r2SCAN+U run on FeO₄Zr (P2₁/c) finished: volume of the unit cell (72 atoms) = 789.1 Å³, volume per atom = 10.96 Å³
PBEsol run on B2 RuSc finished: volume of the unit cell (2 atoms) = 31.76 Å³, volume per atom = 15.88 Å³
r²SCAN run on Al₄Ce₃Si₆ (P3̄m1) finished: volume of the conventional unit cell = 272.9 Å³, number of atoms in the cell = 13
optB88-vdW run on Al₃Cu₂Sr (P6/mmm) finished: conventional cell volume (6 atoms) = 110.4 Å³
r²SCAN run on CaMn₂O₆Y (P2₁/m) finished: volume of the unit cell (Z = 2) = 214.4 Å³, volume per atom = 10.72 Å³
r²SCAN run on BaSrSbCl (Pnma) finished: cell volume V = 582.2 Å³, number of formula units Z = 4, volume per atom = 36.39 Å³
PBEsol run on AlPt₂Sc₃ (Immm) finished: unit cell volume (12 atoms) = 221.8 Å³, volume per atom = 18.49 Å³
MACE-MPA-0 (machine-learned potential) run on ordered Ga₀.₅Al₀.₅InO₃ (Pm) finished: cell volume (10 atoms) = 122.0 Å³, volume per atom = 12.20 Å³
r2SCAN+rVV10 run on Se₄Ta₃Te₂ (P6̄m2) finished: cell volume = 222.1 Å³, number of atoms in the cell = 9
r²SCAN run on sodium pertechnetate (NaTcO₄) (I4̄2m) finished: unit cell volume (Z = 2) = 178.0 Å³, volume per atom = 14.83 Å³
r²SCAN run on Ag₂Au₂GaMg (Pmc2₁) finished: conventional cell volume (Z = 2) = 211.0 Å³
r²SCAN run on Li₂P₃SSc₃ (R3m) finished: cell volume V (hexagonal axes) = 1892 Å³, number of formula units Z = 12, volume per atom = 17.52 Å³
LDA run on fluorite-type tin dioxide finished: volume of the conventional unit cell = 126.8 Å³, number of formula units Z = 4
r²SCAN run on ordered NbAs₀.₅P₀.₅ (Imm2) finished: unit cell volume = 134.2 Å³, number of atoms in the cell = 8, volume per atom = 16.77 Å³
r2SCAN+rVV10 run on Ge₂SbSc₃Te₈ (Cm) finished: cell volume V = 832.7 Å³, number of formula units Z = 2, volume per atom = 29.74 Å³
PET-OMAD-S (machine-learned potential) run on Ge₃Si₅ (Pmm2) finished: unit-cell volume = 167.3 Å³, number of formula units Z = 1
PBEsol run on KLiCu2Br4 (I222) finished: unit-cell volume = 428.8 Å³, number of formula units Z = 2
r2SCAN+U run on orthorhombic terbium chromite finished: volume of the conventional unit cell (Z = 4) = 220.2 Å³
PBEsol run on thortveitite-type lutetium pyrosilicate finished: cell volume = 275.1 Å³, number of atoms in the cell = 22
PBEsol run on Al4MnCu (P4/mmm) finished: volume of the unit cell (6 atoms) = 80.88 Å³, volume per atom = 13.48 Å³
MACE-MPA-0 (machine-learned potential) run on Pt₂Ta (Immm) (remark: doubtful: it relaxed to a cell whose proportions differ from the given one's by over 8%) finished: conventional cell volume (6 atoms) = 97.50 Å³
PBEsol run on Cs₂O₅S₂ (P1) finished: unit cell volume (Z = 1) = 207.4 Å³, volume per atom = 23.04 Å³
GFN1-xTB (tight binding) run on Al₆GaNP₆ (Cm) finished: cell volume V = 563.5 Å³, number of atoms in the cell = 28, volume per atom = 20.13 Å³
CHGNet 0.3.0 (machine-learned potential) run on NaCoF6 (R-3) finished: unit cell volume (hexagonal axes) = 335.4 Å³, number of formula units Z = 3
PBEsol run on Br₂Cd₄NSb (I4̄m2) finished: unit cell volume (16 atoms) = 375.4 Å³
r²SCAN run on SrBiCuOSe2 (P21/m) finished: conventional cell volume = 263.0 Å³, number of formula units Z = 2, volume per atom = 21.92 Å³
HISS run on Cd₅S₄Se₂Sn (P3̄m1) finished: cell volume = 259.8 Å³, number of atoms in the cell = 12
PBEsol run on ZrMoAl6 (P4/mmm) finished: unit cell volume = 127.3 Å³, number of atoms in the cell = 8, volume per atom = 15.91 Å³
r²SCAN run on Ca2ZnP2 (Pmmn) finished: volume of the unit cell (10 atoms) = 219.5 Å³
PBEsol run on Co₈NbTa₂Ti (P3m1) finished: unit-cell volume = 144.8 Å³, number of formula units Z = 1, volume per atom = 12.07 Å³
LDA run on GaMoTa₂ (Fm3̄m) finished: conventional cell volume = 255.1 Å³, number of atoms in the cell = 16
LDA run on CaNiAgSi2 (I-4m2) finished: unit cell volume = 162.6 Å³, number of atoms in the cell = 10, volume per atom = 16.26 Å³